Simulation summary

Pt$_2$CoK$_2$S$_4$ [C2/m, #12] was studied in DFT (r2SCAN), where its formation energy from the elements equals -0.82 eV atom⁻¹. Bi$_2$Si$_3$O$_9$ [P6$_3$/m, #176] was studied in r2SCANh, where its formation energy from the elements equals -2.46 eV atom⁻¹. Within DFT (r2SCAN), TaZrBiO$_6$ [P$\bar{3}$1c, #163] is found to have a formation energy from the elements of -2.79 eV atom⁻¹. Within PET-OMAD-S (machine-learned potential), BaCaPdGa [R3m] is found to have a formation energy from the elements of -0.52 eV atom⁻¹. SnInAg$_2$Ba [Imm2, #44] was studied in hybrid DFT (HSE06) (remark: doubtful: it includes the strain energy of another functional's geometry), where its formation energy from the elements equals -0.35 eV atom⁻¹. Within r2SCAN+rVV10, Rb$_2$Cs$_2$OI$_2$ [I4/mmm, #139] is found to have a formation energy from the elements of -1.54 eV atom⁻¹. Within DFT (r2SCAN), HgZnCdMgS$_4$ [Pmm2, #25] is found to have a formation energy from the elements of -0.92 eV atom⁻¹. Zn$_5$FeSc$_6$ [Immm, #71] was studied in DFT (r2SCAN), where its formation energy from the elements equals -0.33 eV atom⁻¹. CrTi$_2$N [R3m, #160] was studied in optPBE-vdW, where its formation energy from the elements equals -0.77 eV atom⁻¹. Within DFT (r2SCAN), Ag$_4$Pd$_2$Sr$_3$ [C2/m, #12] is found to have a formation energy from the elements of -0.37 eV atom⁻¹. ZnCuKTe$_2$ [I$\bar{4}$m2, #119] was studied in r2SCANh, where its formation energy from the elements equals -0.69 eV atom⁻¹. Li$_2$KP [Fm$\bar{3}$m, #225] was studied in RPA@r2SCAN (remark: doubtful: it includes the strain energy of another functional's geometry), where its formation energy from the elements equals -0.51 eV atom⁻¹. Within r2SCAN+rVV10, C$_6$H$_8$ClN$_3$O$_2$ [P2$_1$/c, #14] is found to have a formation energy from the elements of -0.15 eV atom⁻¹. inverse perovskite SnSr$_3$O was studied in r2SCAN+rVV10, where its formation energy from the elements equals -1.74 eV atom⁻¹. Within DFT (LDA), Ni2ZrSn [Fm-3m] is found to have a formation energy from the elements of -0.56 eV atom⁻¹. Within DFT (r2SCAN), Sc$_3$CuO$_6$ [Pbam, #55] is found to have a formation energy from the elements of -3.01 eV atom⁻¹. Zn$_6$NbTi [P4/mmm, #123] was studied in DFT (r2SCAN), where its formation energy from the elements equals -0.21 eV atom⁻¹. MnZr$_3$Sc$_3$Sb$_2$ [P$\bar{6}$2m, #189] was studied in DFT (r2SCAN), where its formation energy from the elements equals -0.55 eV atom⁻¹. Within DFT (r2SCAN), Cu$_2$Ba$_3$O$_5$ [Cm, #8] is found to have a formation energy from the elements of -1.97 eV atom⁻¹. Within DFT (r2SCAN), Mg2Cd2SSe3 [Cm] is found to have a formation energy from the elements of -1.14 eV atom⁻¹. Within revPBE, Ca$_3$WO$_6$ (tricalcium tungstate) [P2$_1$/c, #14] is found to have a formation energy from the elements of -2.65 eV atom⁻¹. In experiments on it, the formation enthalpy is -2933 kJ/mol (298 K). ZrIr [Pmma] was studied in DFT (LDA) (remark: doubtful: it includes the strain energy of another functional's geometry), where its formation energy from the elements equals -0.81 eV atom⁻¹. Within DFT (r2SCAN), Na$_3$Gd$_2$B$_3$O$_9$ [Amm2, #38] is found to have a formation energy from the elements of -2.85 eV atom⁻¹. Ti$_2$PbO$_5$ [Pmmn, #59] was studied in DFT (r2SCAN), where its formation energy from the elements equals -2.80 eV atom⁻¹. Within DFT (r2SCAN), a random alloy of Ge0.244Sn0.756 [Fd-3m] is found to have a formation energy from the elements of 0.04 eV atom⁻¹. Within DFT (r2SCAN), CrZrWN3 [P3m1] is found to have a formation energy from the elements of -0.72 eV atom⁻¹. Pt$_3$RhNi$_2$ [Cmmm, #65] was studied in DFT (r2SCAN), where its formation energy from the elements equals -0.09 eV atom⁻¹. Within hybrid DFT (HSE06), Mg$_4$Hg$_2$S$_3$Se$_3$ [P3m1, #156] is found to have a formation energy from the elements of -1.05 eV atom⁻¹. Within r2SCAN+rVV10, ordered ZnTe$_{0.5}$S$_{0.5}$ [Pmn2$_1$, #31] is found to have a formation energy from the elements of -0.71 eV atom⁻¹. Within DFT (r2SCAN), Rh$_2$Ni$_6$Cr [C2/m, #12] is found to have a formation energy from the elements of 0.00 eV atom⁻¹. Within DFT (r2SCAN), BaSi$_2$P$_2$ [P4$_2$mc, #105] is found to have a formation energy from the elements of -0.71 eV atom⁻¹. Within DFT (r2SCAN), Zr3ZnAl3 [C2/m] is found to have a formation energy from the elements of -0.46 eV atom⁻¹.